First-principles data

At the r²SCAN level, orthorhombic Sc4GaN5 (Imm2) shows a volume of the conventional unit cell (20 atoms) of 276.3 Å³.